Simulation summary

Calculations on VP2 (C2/m) with r²SCAN+SOC yield a unit cell volume of 163.5 Å³ and a number of formula units Z of 4.

Calculations on Pd5Te7 (C2/m) with r2SCAN yield a unit cell volume of 585.1 Å³ and a number of formula units Z of 2.